Simulation summary

Within DFT-PBEsol, triclinic K3Ag2AuAs2 (space group P1) is found to have a unit cell volume (Z = 2) of 428.4 Å³.
orthorhombic ScPdGa2 (space group Pnma) was studied in DFT-r2SCAN, where its unit cell volume (Z = 4) equals 267.7 Å³ and its volume per atom equals 16.73 Å³.
Within r2SCAN+rVV10, Sr3CuGe2 (space group Pnma) is found to have a unit cell volume (Z = 4) of 685.7 Å³.
Within PET-OMAD-S (machine-learned potential), tetragonal silver bismuth telluride (AgBiTe2) (space group P4/mmm) is found to have a unit cell volume of 114.1 Å³ and a number of atoms in the cell of 4.
Within MACE-MPA-0 (machine-learned potential), rhombohedral CoFe (space group R-3m) is found to have a unit cell volume (hexagonal axes, Z = 3) of 69.49 Å³ and a volume per atom of 11.58 Å³.
Within r2SCAN+rVV10, orthorhombic Cs2CoRhS4 (space group Fddd) is found to have a unit cell volume (Z = 8) of 1792 Å³.
Within DFT (LDA), cubic CaCd (space group Fd-3m) is found to have a unit cell volume of 363.7 Å³ and a number of formula units Z of 8.
Within DFT-HSE06, triclinic BiNb7Mo4O32 (space group P1) is found to have a unit cell volume (Z = 1) of 616.4 Å³.
rhombohedral yttrium tungstate (Y2W3O12) (space group R-3c) was studied in DFT-r2SCAN, where its unit cell volume (hexagonal axes, Z = 6) equals 2237 Å³.
Within r2SCAN+rVV10, orthorhombic PtZn7Ag (space group Fmm2) is found to have a unit cell volume (36 atoms) of 510.2 Å³ and a volume per atom of 14.17 Å³.
Within PET-OMAD-S+D3(BJ) (machine-learned potential), monoclinic NaTlZnS2 (space group C2/m) is found to have a unit cell volume of 434.9 Å³ and a number of atoms in the cell of 20.
Within PET-OMAD-S (machine-learned potential), orthorhombic Al3Mo5 (space group Imm2) is found to have a unit cell volume of 240.0 Å³ and a number of atoms in the cell of 16.
Within PBEsol+U, tetragonal Li6CdO4 (space group P42/nmc) is found to have a unit cell volume of 220.3 Å³ and a number of atoms in the cell of 22.
Within r2SCAN+rVV10, orthorhombic Sc2SnO4 (space group Pca21) is found to have a unit cell volume (Z = 4) of 391.4 Å³.
Mo3S5Te (space group P3m1) was studied in GFN1-xTB (tight binding) (remark: doubtful: it relaxed to a cell whose proportions differ from the given one's by over 8%), where its unit cell volume (Z = 1) equals 160.2 Å³.
RbSrBr2I (space group P4/mmm) was studied in PET-OMAD-S (machine-learned potential), where its unit cell volume equals 219.1 Å³ and its number of atoms in the cell equals 5.
TaNbP2 (space group Imm2) was studied in DFT-r2SCAN, where its unit cell volume equals 126.8 Å³, its number of formula units Z equals 2 and its volume per atom equals 15.85 Å³.
Within DFT-r2SCAN, Hf2Ag2ZnF14 (space group C2/m) is found to have a unit cell volume of 537.7 Å³ and a number of formula units Z of 2.
Within PET-OMat-S (machine-learned potential), orthorhombic AgAl (space group Pnma) is found to have a unit cell volume (8 atoms) of 140.0 Å³.
Within DFT-PBE, tetragonal copper cadmium germanium selenide (Cu2CdGeSe4) (space group I-42m) is found to have a unit cell volume (16 atoms) of 382.7 Å³ and a volume per atom of 23.92 Å³.
Within OFR2, cubic TiAl7 (space group Fm-3m) is found to have a unit cell volume of 504.8 Å³ and a number of formula units Z of 4.
Within DFT-r2SCAN, rhombohedral TaNi4CuZn2Al2 (space group R-3m) is found to have a unit cell volume (hexagonal axes, Z = 3) of 374.1 Å³ and a volume per atom of 12.47 Å³.
Within r2SCAN+rVV10, triclinic Sn2BiF (space group P1) is found to have a unit cell volume of 563.0 Å³ and a number of formula units Z of 5.
Within DFT-r2SCAN, hexagonal TaPd3 (space group P63/mmc) is found to have a unit cell volume of 121.7 Å³ and a number of atoms in the cell of 8.
Within PET-OMat-S (machine-learned potential), ZrAl3-type Pd3In (space group I4/mmm) is found to have a unit cell volume (16 atoms) of 263.0 Å³.
tetragonal NbIr5Al4 (space group P4/mmm) was studied in HSE12+SOC, where its unit cell volume (10 atoms) equals 136.9 Å³ and its volume per atom equals 13.69 Å³.
tetragonal titanium hydride (TiH2) (space group P42/mnm) was studied in DFT-PBEsol, where its unit cell volume (Z = 2) equals 46.50 Å³.
rhombohedral Mg4ZnS2Te3 (space group R3m) was studied in DFT-PBEsol, where its unit cell volume (hexagonal axes, 30 atoms) equals 829.9 Å³.
Within DFT-r2SCAN, MnFeCo2 (space group P4/mmm) is found to have a unit cell volume of 45.92 Å³ and a number of formula units Z of 1.
Within DFT (LDA), rhombohedral PdZn (space group R-3m) is found to have a unit cell volume (hexagonal axes, 6 atoms) of 81.95 Å³.
Within DFT-r2SCAN, orthorhombic LaAuAl (space group Pnma) is found to have a unit cell volume (Z = 4) of 277.9 Å³ and a volume per atom of 23.16 Å³.
Pb3HfTi2O9 (space group P4/mmm) was studied in DFT-PBE, where its unit cell volume (15 atoms) equals 197.8 Å³.